| crystal | space group | system | theory | result |
|---|---|---|---|---|
| IrPdSb₆ | C2/m, no. 12 | - | r2SCAN+rVV10 | field gradient Vzz (Pd) -1.45 ×10²¹ V/m²; field gradient's asymmetry (Pd) 0.50; quadrupole coupling size (Pd) 23.1 MHz; highest NQR line (Pd) 6.64 MHz |
| Ta₄N₅(100) on a TaNi₃(010) substrate | - | - | r2SCAN+rVV10 | work of separation 3.96 J/m²; shortest distance across 1.87 Å; contact potential -1.32 eV |
| Ti3Rh4Sn | Pmma | 119Sn Mössbauer spectrum | r2SCAN meta-GGA | isomer shift against CaSnO3 or SnO2 (Sn) 1.30 mm/s; quadrupole splitting (Sn) 0.18 mm/s; field gradient Vzz (Sn) -1.95 ×10²¹ V/m²; field gradient's asymmetry (Sn) 0.82 |
| RuRh₆Pt | P4/mmm, no. 123 | - | r2SCAN meta-GGA | resistivity times mean free path along worst axis 6.08 ×10⁻¹⁶ Ω m² |